r²SCAN+D3(BJ) run on SrSbAs (P3m1), on the lattice of BaSbAs finished: calculated band gap = 0.00 eV
GGA-PBEsol run on YbCu2 (Fd-3m) (remark: 4f levels left out) finished: calculated band gap = 0.00 eV
vdW-DF3-opt2 run on Co3Al2Si3O12 (Ia-3d) finished: calculated band gap = 0.93 eV
DFT-LDA run on Ti2Ni7 (#69) finished: calculated band gap = 0.00 eV
r²SCAN+rVV10 run on Tl3Bi2PuSe6 (#12) finished: calculated band gap = 0.79 eV
r²SCAN+D3(BJ) run on Zr4S2Se5Te (P3m1), +1.5% biaxial strain in the (0001) plane, other dimensions held finished: calculated band gap = 0.00 eV
HSE run on LaNiPuO6 (#163) finished: calculated band gap = 2.71 eV
r²SCAN+rVV10 run on NaSrHg (Pnma) finished: calculated band gap = 0.00 eV